{"formula": "CoGeMn", "sg": "Ima2", "xc": "r2SCAN", "unit-cell volume (36 atoms) [Å³]": 466.2}
{"formula": "Cl6Na2SnZn", "sg": "R3", "xc": "PBEsol", "volume of the unit cell (hexagonal axes) [Å³]": 730.2, "number of formula units Z": 3}
{"formula": "CrTeBr", "sg": "Pmmn", "xc": "r²SCAN+rVV10", "cell volume V [Å³]": 158.3, "number of formula units Z": 2}
{"formula": "GeSi7", "sg": "I-42m", "xc": "r2SCAN", "unit cell volume [Å³]": 326.8, "number of formula units Z": 2, "volume per atom [Å³]": 20.43}
{"formula": "PrAgAl2", "sg": "R-3m", "xc": "r2SCAN", "unit-cell volume (hexagonal axes) [Å³]": 747.7, "number of atoms in the cell": 36}
{"formula": "Lu3CSb", "sg": "Pm-3m", "xc": "r2SCAN", "unit-cell volume [Å³]": 104.9, "number of atoms in the cell": 5, "volume per atom [Å³]": 20.98}
{"formula": "MnPd6W", "sg": "P4/mmm", "xc": "r2SCAN", "volume of the unit cell (8 atoms) [Å³]": 119.0}
{"formula": "AsMn2PPt10", "sg": "I4/mmm", "xc": "LDA", "unit-cell volume [Å³]": 415.0, "number of atoms in the cell": 28}